r²SCAN run on Ce2ZrN3 [Immm] finished: cell volume V (12 atoms) = 175.3 Å³
PBE run on ZnPdBa₂ [Amm2] finished: cell volume V = 276.7 Å³, number of formula units Z = 2, volume per atom = 34.59 Å³
PET-MAD-S 1.6 (machine-learned potential) run on TiSi4C5 [P3m1] finished: cell volume V = 108.9 Å³, number of atoms in the cell = 10
PET-OMat-S (machine-learned potential) run on Sn₂Cu₂Pd [P-6m2] finished: cell volume V = 92.80 Å³, number of formula units Z = 1